Computed values

Crystal, Symmetry, Case, Method, DOS within ~0.4 eV of E_F [states/eV per atom]
chromium molybdenum oxide (CrMoO₄), R3m, superlattice period 1 + 1, LAK, 0.132